crystal	symmetry	theory	result
Y₂C₃N₆	C2/m, monoclinic	PBEsol	cell volume V 272.6 Å³; number of atoms in the cell 22; volume per atom 12.39 Å³
Ba₂SrCaC₄O₁₂	Pm, monoclinic	r2SCAN	cell volume V (20 atoms) 279.6 Å³; volume per atom 13.98 Å³
Lu₅FeAg₄	P4/mmm, tetragonal	MACE-MPA-0 (machine-learned potential)	cell volume V (Z = 1) 219.5 Å³
Mn₃VCr₃Ru	Pmmm, orthorhombic	SevenNet-l3i5 (machine-learned potential)	cell volume V (8 atoms) 96.65 Å³; volume per atom 12.08 Å³
Ba₂PdAg₃Bi₄	P-4m2, tetragonal	r2SCAN+rVV10	cell volume V (Z = 1) 281.4 Å³
Ti₄PtAl₇	Pmmm, orthorhombic	PET-OMat-S (machine-learned potential)	cell volume V (Z = 1) 189.3 Å³
YCuOSe	P4/nmm, tetragonal	PET-OMat-S (machine-learned potential)	cell volume V (Z = 2) 132.5 Å³
TaAgCu₄	F-43m, cubic	r2SCAN	cell volume V 316.1 Å³; number of formula units Z 4
Ba₂BiSbO₆	P4/mmm, tetragonal	PBE	cell volume V 169.7 Å³; number of formula units Z 1
4H-SnS2	P63mc	LDA	cell volume V 129.1 Å³; number of formula units Z 2
RbKPdC₂	P3m1, trigonal	MACE-MPA-0 (machine-learned potential)	cell volume V (Z = 1) 125.6 Å³; volume per atom 25.12 Å³
LaPt₃Zn₂	P6/mmm, hexagonal	PBEsol	cell volume V (6 atoms) 105.6 Å³